r2SCAN gives Au$_{2}$In$_{2}$Bi (P3m1, No. 156) a unit cell volume (5 atoms) of 127.0 Å³.